- InTeS (P21): r2SCAN+rVV10 magnetic moment per formula unit 0.00 μB
- HfTiZrNbO8 (P2): PBE (remark: another spin order may be lower) total magnetic moment 0.70 μB/formula unit
- Cu3Au-type Mn3Sb: HSE06 total magnetization per formula unit 12.36 Bohr magnetons
- Sc2Co2SnSi (Fmm2): PBE magnetic moment 0.13 μB/formula unit